{"compound": "In2AlTe3", "space_group": "C2/m", "system": "light: sun, lifetime: 1, gap: HSE06, bands: semilocal", "method": "a photovoltaic cell's simulation (drift-diffusion, with HSE06's gap and AMSET on r2SCAN's bands)", "η_cell under solar irradiation [%]": 13.9, "open-circuit voltage under solar illumination [V]": 0.72, "short-circuit current per unit incident power under solar illumination [mA/W]": 255, "fill factor (FF) under sunlight [%]": 76}